First-principles data

AlNbO4 (aluminum niobate) (Pnc2) / r2SCAN / cell volume V (12 atoms): 121.1 Å³
InAsO4 (indium arsenate) (I4_1/a) / r2SCAN / cell volume V (24 atoms): 261.1 Å³